Q: What does optB88-vdW give for RbAlP (rubidium aluminum phosphide) [C2/m, No. 12] (-1.6% uniaxial deformation along [010])?
A: The computed bandgap is 0.80 eV.

Task: estimate the r2SCAN+rVV10 result for Tl2SeBr6 [I4/m, No. 87].
Answer: computed bandgap 2.16 eV

Q: What does r2SCAN+D4 give for Sr5CaO6 [C2/m]?
A: The computed bandgap is 3.79 eV.

Task: estimate the r2SCAN+rVV10 result for Rb2SnTe5 (rubidium tin telluride) [I4/mcm, No. 140].
Answer: computed bandgap 0.81 eV